Simulation summary

According to PET-OMat-S (machine-learned potential), CGe₇ (P3m1) has a unit cell volume (8 atoms) of 167.0 Å³. According to PBE, the manganese cobalt rhodium phosphide MnCo₂RhP₂ (Pmn2₁) has a conventional cell volume (12 atoms) of 140.3 Å³. According to PBE+D3(BJ), the tantalum tungsten molybdenum selenide TaWMo₂Se₈ (P6̄m2) has a unit cell volume (12 atoms) of 241.9 Å³ and a volume per atom of 20.16 Å³. At the HSE06 level, RuAsS (P21) shows a unit cell volume (12 atoms) of 191.0 Å³.